DFT results

Task: estimate the r²SCAN result for Ga4CoSm in Cmcm.
Answer: 400–700 nm absorption cross section per volume of a sphere in water in the small-particle limit 12 μm²/μm³ and 700–1350 nm absorption cross section per volume of a sphere in water in the small-particle limit 4.5 μm²/μm³

Task: estimate the r²SCAN result for GaMgY in P63/mmc.
Answer: 400–700 nm absorption cross section per volume of a sphere in water in the small-particle limit 11 μm²/μm³ and 700–1350 nm absorption cross section per volume of a sphere in water in the small-particle limit 3.7 μm²/μm³

Q: What does r²SCAN give for La4PdAu3 in Pmm2?
A: The 400–700 nm absorption cross section per volume of a sphere in water in the small-particle limit is 27 μm²/μm³ and the 700–1350 nm absorption cross section per volume of a sphere in water in the small-particle limit is 6.3 μm²/μm³.

Q: What does r²SCAN give for Ir3Nb2Zr3 in P63/mcm?
A: The 400–700 nm absorption cross section per volume of a sphere in water in the small-particle limit is 11 μm²/μm³ and the 700–1350 nm absorption cross section per volume of a sphere in water in the small-particle limit is 4.0 μm²/μm³.